Calculated properties

Sc4MgPd5 (No. 123) by r2SCAN => average partial charge on scandium by Bader partitioning 1.60 e, average partial charge on magnesium by Bader partitioning 1.57 e, average partial charge on palladium by Bader partitioning -1.60 e
Zr4MnNiAs2 (Pm) by r2SCAN => average partial charge on zirconium by Bader partitioning 1.38 e, average partial charge on manganese by Bader partitioning -0.95 e, average partial charge on nickel by Bader partitioning -1.38 e, average partial charge on arsenic by Bader partitioning -1.60 e
La2Pt3InSn4 (No. 115) by r2SCAN => average partial charge on lanthanum by Bader partitioning 1.59 e, average partial charge on platinum by Bader partitioning -1.44 e, average partial charge on indium by Bader partitioning 0.15 e, average partial charge on tin by Bader partitioning 0.25 e
Cs3Pb2Br9 (No. 164) by r²SCAN+rVV10 => average partial charge on cesium by Bader partitioning 0.87 e, average partial charge on lead by Bader partitioning 1.26 e, average partial charge on bromine by Bader partitioning -0.57 e
ScHf5Ir6 (No. 71) by r2SCAN => average partial charge on scandium by Bader partitioning 1.57 e, average partial charge on hafnium by Bader partitioning 1.76 e, average partial charge on iridium by Bader partitioning -1.73 e
La5InSn3 (No. 193) by r2SCAN => average partial charge on lanthanum by Bader partitioning 1.18 e, average partial charge on indium by Bader partitioning -0.72 e, average partial charge on tin by Bader partitioning -1.73 e
C14H18F2N6O6 (No. 2) by r²SCAN+rVV10 => average partial charge on carbon by Bader partitioning 0.85 e, average partial charge on hydrogen by Bader partitioning 0.28 e, average partial charge on oxygen by Bader partitioning -1.26 e, average partial charge on nitrogen by Bader partitioning -1.32 e, average partial charge on fluorine by Bader partitioning -0.69 e
MgMnFeO4 (No. 91) by r²SCAN+U => average partial charge on magnesium by Bader partitioning 1.75 e, average partial charge on manganese by Bader partitioning 1.83 e, average partial charge on iron by Bader partitioning 1.91 e, average partial charge on oxygen by Bader partitioning -1.37 e
Y2UPuO8 (No. 47) by r²SCAN+U => average partial charge on yttrium by Bader partitioning 2.27 e, average partial charge on uranium by Bader partitioning 3.01 e, average partial charge on plutonium by Bader partitioning 2.51 e, average partial charge on oxygen by Bader partitioning -1.26 e
NiP4 (No. 12) by r2SCAN => average partial charge on nickel by Bader partitioning 0.27 e, average partial charge on phosphorus by Bader partitioning -0.07 e
TlZnInCl6 (P312) by r²SCAN+rVV10 => average partial charge on thallium by Bader partitioning 0.80 e, average partial charge on zinc by Bader partitioning 1.24 e, average partial charge on indium by Bader partitioning 1.75 e, average partial charge on chlorine by Bader partitioning -0.63 e
Rb2CeInBr6 (No. 14) by r²SCAN+U => average partial charge on rubidium by Bader partitioning 0.87 e, average partial charge on cerium by Bader partitioning 1.98 e, average partial charge on indium by Bader partitioning 0.76 e, average partial charge on bromine by Bader partitioning -0.75 e